First-principles data

Task: estimate the r²SCAN result for C14 TiCr2 in P63/mmc.
Answer: ε′(633 nm) -0.08 and ε″(633 nm) 34

Task: estimate the r2SCAN + spin-orbit coupling result for Rb₂TaSeCl₅ in I4mm.
Answer: valence-band spin splitting 0.00 meV and energy separation of the spin-split conduction bands 0.00 meV

Q: What does r2SCAN+U give for PbFeNpO₆ in P3̄1c?
A: The net magnetic moment μ is 0.00 μ_B/atom.

Task: estimate the r²SCAN result for TiWB in Cmcm.
Answer: number of electrons in occupied 3d states per Ti atom 2.8, centre of gravity of the occupied Ti 3d states with respect to the Fermi energy -2.02 eV, number of electrons in occupied 5d states per W atom 4.9, centre of gravity of the occupied W 5d states with respect to the Fermi energy -2.29 eV, number of electrons in occupied 2p states per B atom 2.7 and centre of gravity of the occupied B 2p states with respect to the Fermi energy -3.61 eV

Task: estimate the r2SCAN + spin-orbit coupling result for holes in Sr₃ZnO₄ in Cmmm.
Answer: maximum power factor divided by relaxation time at room temperature 33 ×10¹⁰ W/(m K² s), maximum power factor divided by relaxation time at 600 K 61 ×10¹⁰ W/(m K² s) and maximum power factor divided by relaxation time at 900 K 71 ×10¹⁰ W/(m K² s)

Task: estimate the r²SCAN result for Ca3Ga2Ge4O14 in C2.
Answer: stiffness coefficient c46 7.1 GPa

Q: What does r²SCAN give for Zr₂Cr₂CN₃ in Imm2 (ferromagnetic) (remark: doubtful: it includes the strain energy of another functional's geometry)?
A: The ΔEf is -0.79 eV atom⁻¹.

Task: estimate the r2SCAN+U result for AgNi₇Ta₁₆O₄₈ in P1̄.
Answer: crystal density 8.43 g/cm³ and decomposition energy (negative if stable) 10 meV atom⁻¹

Task: estimate the HSE06+D3 result for GeSe2 in P-3m1.
Answer: computed direct band gap 1.17 eV, crystal density 5.93 g/cm³ and decomposition energy (negative if stable) 106 meV atom⁻¹
Measurements on GeSe2 (P21/c) find a band gap of 2.5 eV (crystalline). Measurements on GeSe2 (amorphous) find a density of 4.16 g/cm³ (293 K).

Task: estimate the r²SCAN result for silver pyrosilicate in P2/c (ε_[010] = +3%, uniaxial).
Answer: median optical transition energy E_med 5.950 eV, strain energy per atom 1.959 meV atom⁻¹ and uniaxial stress σ (positive in tension) 1.770 GPa

Q: What does r2SCAN+D4 give for ordered FrNaTe₀.₇₅Se₀.₂₅ in I4mm (remark: doubtful: it includes the strain energy of another functional's geometry)?
A: The ΔEf is -1.21 eV atom⁻¹.

Q: What does r2SCAN + spin-orbit coupling give for tungsten trioxide in Cmcm?
A: The intrinsic Seebeck coefficient at 900 K with DOS scattering is -953 uV/K.

Q: What does r2SCAN+rVV10 give for a bilayer of VOF₃ (remark: this method failed a lab check: normal stiffness)?
A: The layer-breathing force constant per unit area (Kz) is 57.2 GPa/nm.

Q: What does r²SCAN give for Y₃RuZn₈ in R3m?
A: The C_abs/V of a small sphere in water (400–700 nm) is 15 μm²/μm³ and the C_abs/V of a small sphere in water (700–1350 nm) is 4.6 μm²/μm³.

Q: What does r²SCAN give for La₄RuCu in C2/c?
A: The unscreened Drude ħω_p is 2.02 eV, the lowest unscreened intraband plasma energy over electric-field directions is 1.70 eV, the lowest bulk plasmon energy is 11.18 eV, the solar-weighted absorptance of an optically thick sample is 45 %, the T_vis of a 10 nm film is 27 % and the spectral width of the indefinite-permittivity range is 0.00 eV.

Task: estimate the HSE result for Hf₁₅SiO₃₂ in P1.
Answer: computed bandgap energy 6.06 eV